Computed values

r²SCAN + spin-orbit coupling predicts that holes in hexagonal BaBr2 (P-62m) has a highest power factor over relaxation time (300 K) of 12 ×10¹⁰ W/(m K² s), a highest power factor over relaxation time (600 K) of 19 ×10¹⁰ W/(m K² s) and a highest power factor over relaxation time (900 K) of 22 ×10¹⁰ W/(m K² s).
r²SCAN+rVV10 predicts that Cs₂AuO₂ (I4/mmm, no. 139) has an energy above hull of 26 meV/atom, a cohesive energy of 3.28 eV/atom, a density of 6.16 g/cm³ and a formation energy with spin-orbit coupling of -1.079 eV/atom.
PET-MAD-S 1.6 (machine-learned potential) gives Cd₄SSeTe₂ (R3m, no. 160) (biaxial ε_∥ = +0.5%, (0001) plane) (remark: without LO-TO splitting) a highest zone-center phonon of 264 cm-1.
r2SCAN predicts that BaSr₂CaZn (P4/mmm, no. 123) has an absorption of a small sphere in water (400 to 700 nm) of 56 μm²/μm³ and an absorption of a small sphere in water (700 to 1350 nm) of 9.0 μm²/μm³.
r2SCAN predicts that U₃O₈(OH)₂ (P1̄, no. 2) has a field gradient Vzz (H) of 3.70 ×10²¹ V/m², a field gradient's asymmetry (H) of 0.05, a quadrupole coupling size (H) of 0.255 MHz and a highest NQR line (H) of 0.195 MHz.
r²SCAN+rVV10 gives Li5F2 (R-3m) a volume of 12.8 Å³/atom.
r²SCAN shifted to the HSE06 gap predicts that SrEuTcH₆ (F4̄3m, no. 216) has a refractive index at long wavelengths of 2.87, an electronic permittivity of 8.26, a refractive index at 589 nm of 1.57, an onset of direct absorption at 1 per μm of 1.26 eV, a calculated onset above band gap of 0.09 eV and an onset of direct absorption at 10 per μm of 1.29 eV.
TM gives Cs2SeI4 (I4/mmm) (+1.5% biaxial strain in the (001) plane) an energy relative to the unstrained cell of 0.889 meV/atom and a mean in-plane stress, positive in tension of 0.201 GPa.
r2SCAN predicts that Ba₃GaSb₂O₉ (P3̄m1, no. 164) has an interband ε2 (3 eV) of 0.20 and an interband ε2 (5 eV) of 1.4.
r2SCAN predicts that Fe₄Ni₅Pt₂ (C2/m, no. 12) has a magnetic moment of 1.47 μB/atom.
r2SCAN predicts that C₁₂H₁₄O₅S (P1̄, no. 2) has a r2SCAN gap without the coupling of 4.84 eV.
r2SCAN gives europium monosilicide (Cmcm, no. 63) a magnetisation of 1.67 T and a spin polarisation at Fermi level of 77 %.